Formula, Space group, Theory, Result
orthorhombic RhPd5Pt6, Immm, r²SCAN, average Bader volume of Rh 13.7 Å^3; average Bader volume of Pd 13.9 Å^3; average Bader volume of Pt 16.2 Å^3
KAuCl4, P21/c, r²SCAN+rVV10, average Bader volume of K 20.8 Å^3; average Bader volume of Au 20.6 Å^3; average Bader volume of Cl 29.8 Å^3
Nb6Al7, R-3m, r²SCAN, average Bader volume of Nb 17.9 Å^3; average Bader volume of Al 14.9 Å^3
tetragonal YScZn2, P4/mmm, r²SCAN, average Bader volume of Y 16.6 Å^3; average Bader volume of Sc 13.3 Å^3; average Bader volume of Zn 26.3 Å^3
Ni4RuAl5, P4/mmm, r²SCAN, average Bader volume of Ni 17.6 Å^3; average Bader volume of Ru 22.0 Å^3; average Bader volume of Al 5.7 Å^3
orthorhombic La3Cu2Al2, Immm, r²SCAN, average Bader volume of La 25.9 Å^3; average Bader volume of Cu 22.4 Å^3; average Bader volume of Al 26.0 Å^3
KYO2, R-3m, r²SCAN, average Bader volume of K 18.5 Å^3; average Bader volume of Y 12.8 Å^3; average Bader volume of O 16.4 Å^3
orthorhombic Sr2AgSb, Amm2, r²SCAN+rVV10, average Bader volume of Sr 22.0 Å^3; average Bader volume of Ag 38.9 Å^3; average Bader volume of Sb 46.5 Å^3
monoclinic Rh2Zn, C2/m, r²SCAN, average Bader volume of Rh 15.0 Å^3; average Bader volume of Zn 10.8 Å^3
triclinic C16H14N2O3S, P-1, r²SCAN+rVV10, average Bader volume of C 10.4 Å^3; average Bader volume of H 6.0 Å^3; average Bader volume of O 16.4 Å^3; average Bader volume of N 15.0 Å^3; average Bader volume of S 5.5 Å^3
monoclinic Li2CoBr4, P2/m, r²SCAN+U, average Bader volume of Li 3.9 Å^3; average Bader volume of Co 11.7 Å^3; average Bader volume of Br 35.3 Å^3
orthorhombic Ti3VZn4, Pmmm, r²SCAN, average Bader volume of Ti 12.0 Å^3; average Bader volume of V 13.3 Å^3; average Bader volume of Zn 17.7 Å^3
Ca2ZrMoO6, P-1, r²SCAN+U, average Bader volume of Ca 12.1 Å^3; average Bader volume of Zr 9.9 Å^3; average Bader volume of Mo 10.4 Å^3; average Bader volume of O 13.6 Å^3
tetragonal Sr2Pd4AgIn3, P-4m2, r²SCAN, average Bader volume of Sr 20.0 Å^3; average Bader volume of Pd 25.0 Å^3; average Bader volume of Ag 22.5 Å^3; average Bader volume of In 22.6 Å^3
MgGaSb, Pnma, r²SCAN, average Bader volume of Mg 7.5 Å^3; average Bader volume of Ga 23.8 Å^3; average Bader volume of Sb 42.2 Å^3
monoclinic Ni6PtCu2, C2/m, r²SCAN, average Bader volume of Ni 10.7 Å^3; average Bader volume of Pt 16.7 Å^3; average Bader volume of Cu 10.5 Å^3